Calculated properties

[rev-vdW-DF2] NaPSr (#189): cell volume = 227.0 Å³, number of atoms in the cell = 9, volume per atom = 25.22 Å³
[PBEsol] Pb5CdS5Se (P3m1): cell volume = 300.7 Å³, number of formula units Z = 1
[PBEsol] anatase (O₂Ti): cell volume = 136.6 Å³, number of formula units Z = 4
[r²SCAN+D3(BJ)] I₆Li₂Pd (#162): cell volume (9 atoms) = 292.1 Å³, volume per atom = 32.46 Å³
[vdW-DF] KSi (#156): cell volume (4 atoms) = 139.4 Å³
[r²SCAN+U] Mo₂O₄Sr (#141): cell volume (28 atoms) = 404.9 Å³, volume per atom = 14.46 Å³
[r²SCAN+rVV10] Cd2Ge2As3P (C2): cell volume = 387.2 Å³, number of atoms in the cell = 16
[r²SCAN+D3] inverse spinel Fe₂NiO₄ (#74) (remark: D3 may have made this false): cell volume = 284.2 Å³, number of formula units Z = 4, volume per atom = 10.15 Å³
[MACE-MPA-0 (machine-learned potential)] IrPtO4 (Cmmm): cell volume (Z = 2) = 134.6 Å³
[MACE-MPA-0 (machine-learned potential)] WC-type NNb (#187): cell volume = 21.83 Å³, number of formula units Z = 1, volume per atom = 10.91 Å³
[LDA] Na2Pd3B (P6/mmm): cell volume = 198.5 Å³, number of formula units Z = 2
[PET-MAD-S 1.6 (machine-learned potential)] H₆HfTe₃Ti₂ (#8): cell volume (Z = 2) = 313.5 Å³, volume per atom = 13.06 Å³
[r2SCAN] Ca2Pt3Ga5 (Ibam): cell volume = 742.8 Å³, number of atoms in the cell = 40
[PBEsol] Co2GaAl (Fm-3m): cell volume = 181.3 Å³, number of formula units Z = 4
[r2SCAN] In₄NaRb (#191): cell volume = 193.1 Å³, number of formula units Z = 1
[r2SCAN] AgAu₃Bi₄O₈ (#166): cell volume (hexagonal axes, 48 atoms) = 883.3 Å³